Calculated properties

Crystal & Space group & Method & Result \\
\hline
MgNi6Zn5 & Immm, #71 & DFT (r2SCAN) & partial DOS of Ni 3d states at EF per eV and Ni atom 0.30; partial DOS of Zn 3d states at EF per eV and Zn atom 0.010 \\
Cu3Nb(PO4)4 & Pm & DFT (r2SCAN) & partial DOS of Cu 3d states at EF per eV and Cu atom 0.31; partial DOS of Nb 4d states at EF per eV and Nb atom 0.002; partial DOS of P 3p states at EF per eV and P atom 0.003; partial DOS of O 2p states at EF per eV and O atom 0.043 \\
V4Ge2CN & P-3m1 & DFT (r2SCAN) & partial DOS of V 3d states at EF per eV and V atom 1.02; partial DOS of Ge 4s states at EF per eV and Ge atom 0.028; partial DOS of Ge 4p states at EF per eV and Ge atom 0.19; partial DOS of C 2p states at EF per eV and C atom 0.070; partial DOS of N 2p states at EF per eV and N atom 0.11 \\
SrAlSi & P-6m2, #187 & DFT (r2SCAN) & partial DOS of Sr 4d states at EF per eV and Sr atom 0.64; partial DOS of Al 3p states at EF per eV and Al atom 0.28; partial DOS of Si 3p states at EF per eV and Si atom 0.17 \\
Ca2RhIr2 & Immm, #71 & DFT (r2SCAN) & partial DOS of Ca 3d states at EF per eV and Ca atom 0.10; partial DOS of Rh 4d states at EF per eV and Rh atom 0.47; partial DOS of Ir 5d states at EF per eV and Ir atom 0.48 \\
La3Pd2Cu9 & Immm, #71 & DFT (r2SCAN) & partial DOS of La 5d states at EF per eV and La atom 0.70; partial DOS of La 4f states at EF per eV and La atom 0.076; partial DOS of Pd 4d states at EF per eV and Pd atom 0.16; partial DOS of Cu 3d states at EF per eV and Cu atom 0.077 \\
Tl3Mn2I8 & C2/m & r2SCAN+U+rVV10 & partial DOS of Tl 6s states at EF per eV and Tl atom 0.29; partial DOS of Tl 6p states at EF per eV and Tl atom 0.010; partial DOS of Mn 3d states at EF per eV and Mn atom 0.055; partial DOS of I 5p states at EF per eV and I atom 0.37 \\
SrIn4Ga & Cmcm, #63 & DFT (r2SCAN) & partial DOS of Sr 4d states at EF per eV and Sr atom 0.36; partial DOS of In 5s states at EF per eV and In atom 0.11; partial DOS of In 5p states at EF per eV and In atom 0.32; partial DOS of Ga 4s states at EF per eV and Ga atom 0.092; partial DOS of Ga 4p states at EF per eV and Ga atom 0.23 \\
Sc4FeIn & C2/c, #15 & DFT (r2SCAN) & partial DOS of Sc 3d states at EF per eV and Sc atom 0.85; partial DOS of Fe 3d states at EF per eV and Fe atom 0.56; partial DOS of In 5s states at EF per eV and In atom 0.016; partial DOS of In 5p states at EF per eV and In atom 0.45 \\
LaMg2PtSi & I4mm, #107 & DFT (r2SCAN) & partial DOS of La 5d states at EF per eV and La atom 0.60; partial DOS of La 4f states at EF per eV and La atom 0.066; partial DOS of Pt 5d states at EF per eV and Pt atom 0.15; partial DOS of Si 3p states at EF per eV and Si atom 0.32 \\
LaNi3CuAl & P2/m & DFT (r2SCAN) & partial DOS of La 5d states at EF per eV and La atom 0.81; partial DOS of La 4f states at EF per eV and La atom 0.060; partial DOS of Ni 3d states at EF per eV and Ni atom 0.63; partial DOS of Cu 3d states at EF per eV and Cu atom 0.15; partial DOS of Al 3p states at EF per eV and Al atom 0.46 \\
tantalum monoxide (TaO) & Pm-3m, #221 & DFT (r2SCAN) & partial DOS of Ta 5d states at EF per eV and Ta atom 0.46; partial DOS of O 2p states at EF per eV and O atom 0.025 \\
HfTaNb14 & Cmmm & DFT (r2SCAN) & partial DOS of Hf 5d states at EF per eV and Hf atom 1.20; partial DOS of Ta 5d states at EF per eV and Ta atom 1.12; partial DOS of Nb 4d states at EF per eV and Nb atom 1.19 \\
Mg2CuAu4In & R-3m, #166 & DFT (r2SCAN) & partial DOS of Cu 3d states at EF per eV and Cu atom 0.088; partial DOS of Au 5d states at EF per eV and Au atom 0.058; partial DOS of In 5s states at EF per eV and In atom 0.10; partial DOS of In 5p states at EF per eV and In atom 0.44 \\
Ca5Pd2Pt & I4/mcm, #140 & DFT (r2SCAN) & partial DOS of Ca 3d states at EF per eV and Ca atom 0.42; partial DOS of Pd 4d states at EF per eV and Pd atom 0.10; partial DOS of Pt 5d states at EF per eV and Pt atom 0.11 \\
Fe3Co4Zn & P4/mmm, #123 & DFT (r2SCAN) & partial DOS of Fe 3d states at EF per eV and Fe atom 0.10; partial DOS of Co 3d states at EF per eV and Co atom 0.92; partial DOS of Zn 3d states at EF per eV and Zn atom 0.055 \\
La2SbS5 & Pbam, #55 & DFT (r2SCAN) & partial DOS of La 5d states at EF per eV and La atom 0.033; partial DOS of La 4f states at EF per eV and La atom 0.034; partial DOS of Sb 5s states at EF per eV and Sb atom 0.32; partial DOS of Sb 5p states at EF per eV and Sb atom 0.015; partial DOS of S 3p states at EF per eV and S atom 0.20 \\
CaAg2Ga & R-3m, #166 & DFT (r2SCAN) & partial DOS of Ca 3d states at EF per eV and Ca atom 0.32; partial DOS of Ag 4d states at EF per eV and Ag atom 0.057; partial DOS of Ga 4s states at EF per eV and Ga atom 0.047; partial DOS of Ga 4p states at EF per eV and Ga atom 0.70 \\
Nb2Co3Ir3 & P-6m2, #187 & DFT (r2SCAN) & partial DOS of Nb 4d states at EF per eV and Nb atom 0.36; partial DOS of Co 3d states at EF per eV and Co atom 0.58; partial DOS of Ir 5d states at EF per eV and Ir atom 0.27 \\
ZrFeAl & Imma, #74 & DFT (r2SCAN) & partial DOS of Zr 4d states at EF per eV and Zr atom 0.72; partial DOS of Fe 3d states at EF per eV and Fe atom 0.59; partial DOS of Al 3p states at EF per eV and Al atom 0.18 \\
LaRu2Al10 & Cmcm, #63 & DFT (r2SCAN) & partial DOS of La 5d states at EF per eV and La atom 0.33; partial DOS of La 4f states at EF per eV and La atom 0.077; partial DOS of Ru 4d states at EF per eV and Ru atom 0.27; partial DOS of Al 3p states at EF per eV and Al atom 0.14 \\
CaPt5As & P4/mmm, #123 & DFT (r2SCAN) & partial DOS of Ca 3d states at EF per eV and Ca atom 0.085; partial DOS of Pt 5d states at EF per eV and Pt atom 0.30; partial DOS of As 4s states at EF per eV and As atom 0.041; partial DOS of As 4p states at EF per eV and As atom 0.15 \\
Ag3Zn2Al6 & R-3m, #166 & DFT (r2SCAN) & partial DOS of Ag 4d states at EF per eV and Ag atom 0.065; partial DOS of Zn 3d states at EF per eV and Zn atom 0.012; partial DOS of Al 3p states at EF per eV and Al atom 0.27 \\
La2IrSn3 & Cm & DFT (r2SCAN) & partial DOS of La 5d states at EF per eV and La atom 0.91; partial DOS of La 4f states at EF per eV and La atom 0.11; partial DOS of Ir 5d states at EF per eV and Ir atom 0.47; partial DOS of Sn 5s states at EF per eV and Sn atom 0.052; partial DOS of Sn 5p states at EF per eV and Sn atom 0.44 \\